First-principles data

Compound, Space group, Functional, Result
Na2RuOsO6, P21/c, r2SCAN, modulus of the ruthenium nuclear quadrupole coupling e²Qq/h 7.68 MHz; Ru NQR frequency ν_NQR (highest line) 2.06 MHz
KMnPuSe3, "Cmcm, No. 63", r²SCAN+rVV10, maximum sphere-projected spin moment 4.82 Bohr magnetons; energy by which the best altermagnetic configuration is favored over the best non-altermagnetic one -13 meV per magnetic atom